First-principles data

[r2SCAN] Bi25VO40 [C2]: electron density of states mass = 1.3 m_e, effective density of conduction states at 300 K = 3.7e+19 per cm³, distance to the next conduction band = 0.01 eV, hole mass = 21 m_e, hole density of states mass = 9.7 m_e, effective density of valence states at 300 K = 7.5e+20 per cm³
[r2SCAN] L10 TiRh: shear modulus = 52 GPa
[r2SCAN+rVV10] As8Te3 [R-3m]: mean Bader charge (As) = 0.04 e, mean Bader charge (Te) = -0.10 e
[r2SCAN] μ-Nb₇Ni₆: states at the Fermi level per eV per atom of its element (Nb 4d) = 0.95, states at the Fermi level per eV per atom of its element (Ni 3d) = 0.82
[r2SCAN] BaCaCu8Sb4 [C2/m]: mean distance from the Sb site to its 4 nearest neighbours = 2.605 Å
[Boltzmann equation in r2SCAN] BiScTeO6 [P-31c]: share of the lattice thermal conductivity that is tunnelling between modes at 300 K by the Boltzmann equation in r2SCAN = 11.11 %, ratio of the best direction's lattice thermal conductivity to the worst's at 300 K by the Boltzmann equation in r2SCAN = 1.10, lattice thermal conductivity in r2SCAN at 300 K in the worst direction = 3.30 W/(m K), mean width of the phonons, as a share of their frequency, at 300 K by the Boltzmann equation in r2SCAN = 1.86 %, mean lattice thermal conductivity at 300 K by the Boltzmann equation in r2SCAN = 3.50 W/(m K)
[r2SCAN+rVV10] C₃H₉B₃Cl₉N₃Si₃ [No. 161]: electrons per atom (filled shells, Si 3p) = 1.4, band centre from the valence band top (filled shells, Si 3p) = -4.27 eV, electrons per atom (filled shells, B 2p) = 1.6, band centre from the valence band top (filled shells, B 2p) = -3.52 eV, electrons per atom (filled shells, C 2p) = 3.6, band centre from the valence band top (filled shells, C 2p) = -3.09 eV
[r2SCAN+rVV10] Cl6 Cs1 Na1 Zr1 [No. 163]: field gradient Vzz (Cl) = 5.92 ×10²¹ V/m², field gradient's asymmetry (Cl) = 0.09, quadrupole coupling size (Cl) = 11.7 MHz, highest NQR line (Cl) = 5.86 MHz
[r2SCAN+rVV10] As1 Au3 Se4(0 2 1) [No. 31]: surface energy = 0.3 J/m²
[r2SCAN] Ge2 Ir1 Pd1 Sr1 [No. 129]: mean Bader charge (Sr) = 1.41 e, mean Bader charge (Ir) = -1.19 e, mean Bader charge (Pd) = -0.57 e, mean Bader charge (Ge) = 0.17 e
[r2SCAN] Bi2 I1 Lu1 O4 [No. 123]: rms displacement at 298 K (I, c) = 0.132 Å, rms displacement at 298 K (I, perpendicular to c) = 0.104 Å
[r2SCAN] La2NiIrZn4 [Amm2], (001) surface, ending in La over 2 Zn: mean surface energy = 1.05 J/m², mean tensile surface stress averaged over directions = 1.2 N/m